Simulation summary

CsCl-type AlIr / r2SCAN+SOC / density of states within about 0.2 eV of the Fermi level: 0.204 states/eV per atom
NiCoGeSi3 (R3m), -0.8% [0001] uniaxial strain / HSE06 / density of states within about 0.2 eV of the Fermi level: 0.153 states/eV per atom / energy relative to the unstrained cell: 0.480 meV/atom / uniaxial stress, positive in tension: -1.708 GPa